Calculations on monoclinic Cu2MnSnTe2Se2 (No. 5) with r2SCAN+rVV10 yield a density-of-states mass of conduction electrons of 0.11 m_0, an effective conduction band density of states (300 K) of 9.3e+17 cm⁻³, an energy separation to the next conduction band of the same spin of 1.00 eV, a hole effective mass m_h* of 0.59 m_0, a density of states effective mass of holes of 0.92 m_0 and an effective density of states for holes at room temperature of 2.2e+19 cm⁻³.
Calculations on Rb2KCdBr5 (I4/mcm) with r2SCAN+rVV10 yield a density-of-states mass of conduction electrons of 0.45 m_0, an effective conduction band density of states (300 K) of 7.6e+18 cm⁻³, an energy separation between the two lowest conduction bands of 1.05 eV, a hole effective mass m_h* of 4.7 m_0, a density of states effective mass of holes of 3.6 m_0 and an effective density of states for holes at room temperature of 1.7e+20 cm⁻³.
With r2SCAN+U, we obtain for monoclinic V4O3F9 (No. 5) a density-of-states mass of conduction electrons of 9.9 m_0, an effective conduction band density of states (300 K) of 7.8e+20 cm⁻³, an energy separation to the next conduction band of the same spin of 0.45 eV, a hole effective mass m_h* of 34 m_0, a density of states effective mass of holes of 15 m_0 and an effective density of states for holes at room temperature of 1.5e+21 cm⁻³.
Calculations on Ag2HgSiS4 (I-42m) with r2SCAN yield a density-of-states mass of conduction electrons of 0.20 m_0, an effective conduction band density of states (300 K) of 2.3e+18 cm⁻³, an energy separation between the two lowest conduction bands of 2.22 eV, a hole effective mass m_h* of 1.1 m_0, a density of states effective mass of holes of 3.0 m_0 and an effective density of states for holes at room temperature of 1.3e+20 cm⁻³.
Calculations on monoclinic SmHoCl3 (No. 12) with r2SCAN+rVV10 yield a density-of-states mass of conduction electrons of 4.0 m_0, an effective conduction band density of states (300 K) of 2e+20 cm⁻³, an energy separation between the two lowest conduction bands of 0.05 eV, a hole effective mass m_h* of 2.2 m_0, a density of states effective mass of holes of 5.3 m_0 and an effective density of states for holes at room temperature of 3.1e+20 cm⁻³.
With r2SCAN+rVV10, we obtain for triclinic C10H12ClCuNO4 (No. 2) a density-of-states mass of conduction electrons of 14 m_0, an effective conduction band density of states (300 K) of 1.3e+21 cm⁻³, an energy separation to the next conduction band of the same spin of 1.30 eV, a density of states effective mass of holes of 21 m_0, an effective density of states for holes at room temperature of 2.3e+21 cm⁻³ and an energy separation to the next valence band of the same spin of 0.29 eV.
Calculations on monoclinic LiSr2Fe2N3 (No. 15) with r2SCAN yield a density-of-states mass of conduction electrons of 4.1 m_0, an effective conduction band density of states (300 K) of 2.1e+20 cm⁻³, an energy separation to the next conduction band of the same spin of 0.26 eV, a hole effective mass m_h* of 0.95 m_0, a density of states effective mass of holes of 1.8 m_0 and an effective density of states for holes at room temperature of 5.9e+19 cm⁻³.
Calculations on Na2CeCuCl8 (P-1) with r2SCAN+rVV10 yield a density-of-states mass of conduction electrons of 37 m_0, an effective conduction band density of states (300 K) of 5.7e+21 cm⁻³, an energy separation to the next conduction band of the same spin of 0.01 eV, a hole effective mass m_h* of 15 m_0, a density of states effective mass of holes of 9.6 m_0 and an effective density of states for holes at room temperature of 7.5e+20 cm⁻³.
With r2SCAN, we obtain for trigonal BaTbNpO6 (No. 163) a density-of-states mass of conduction electrons of 34 m_0, an effective conduction band density of states (300 K) of 4.9e+21 cm⁻³, an energy separation between the two lowest conduction bands of 0.00 eV, a hole effective mass m_h* of 4.9 m_0, a density of states effective mass of holes of 7.0 m_0 and an effective density of states for holes at room temperature of 4.6e+20 cm⁻³.
With r2SCAN, we obtain for trigonal BaBiNbO6 (No. 163) a density-of-states mass of conduction electrons of 1.3 m_0, an effective conduction band density of states (300 K) of 3.5e+19 cm⁻³, an energy separation between the two lowest conduction bands of 0.00 eV, a hole effective mass m_h* of 9.5 m_0, a density of states effective mass of holes of 16 m_0 and an effective density of states for holes at room temperature of 1.5e+21 cm⁻³.
Calculations on rhombohedral KNa2InCl6 (No. 146) with r2SCAN+rVV10 yield a density-of-states mass of conduction electrons of 0.84 m_0, an effective conduction band density of states (300 K) of 1.9e+19 cm⁻³, an energy separation between the two lowest conduction bands of 2.59 eV, a hole effective mass m_h* of 21 m_0, a density of states effective mass of holes of 27 m_0 and an effective density of states for holes at room temperature of 3.6e+21 cm⁻³.
With r2SCAN, we obtain for K4Bi2O5 (P-1) a density-of-states mass of conduction electrons of 2.2 m_0, an effective conduction band density of states (300 K) of 8.2e+19 cm⁻³, an energy separation between the two lowest conduction bands of 0.18 eV, a hole effective mass m_h* of 8.4 m_0, a density of states effective mass of holes of 9.3 m_0 and an effective density of states for holes at room temperature of 7.2e+20 cm⁻³.
Calculations on Sr5(PO4)3F (P63/m) with r2SCAN yield a density-of-states mass of conduction electrons of 0.49 m_0, an effective conduction band density of states (300 K) of 8.6e+18 cm⁻³, an energy separation between the two lowest conduction bands of 1.15 eV, a hole effective mass m_h* of 12 m_0, a density of states effective mass of holes of 13 m_0 and an effective density of states for holes at room temperature of 1.2e+21 cm⁻³.
With r2SCAN+U, we obtain for Ni3Sb4O6F6 (I-43m) a density-of-states mass of conduction electrons of 0.86 m_0, an effective conduction band density of states (300 K) of 2e+19 cm⁻³, an energy separation to the next conduction band of the same spin of 0.00 eV, a hole effective mass m_h* of 12 m_0, a density of states effective mass of holes of 17 m_0 and an effective density of states for holes at room temperature of 1.7e+21 cm⁻³.
With r2SCAN, we obtain for hexagonal NaZnAsO4 (No. 173) a density-of-states mass of conduction electrons of 0.42 m_0, an effective conduction band density of states (300 K) of 6.8e+18 cm⁻³, an energy separation between the two lowest conduction bands of 1.80 eV, a hole effective mass m_h* of 8.9 m_0, a density of states effective mass of holes of 14 m_0 and an effective density of states for holes at room temperature of 1.3e+21 cm⁻³.
With r2SCAN+rVV10, we obtain for tetragonal Ba2PtUS6 (No. 87) a density-of-states mass of conduction electrons of 23 m_0, an effective conduction band density of states (300 K) of 2.7e+21 cm⁻³, an energy separation between the two lowest conduction bands of 0.12 eV, a hole effective mass m_h* of 1.4 m_0, a density of states effective mass of holes of 7.9 m_0 and an effective density of states for holes at room temperature of 5.6e+20 cm⁻³.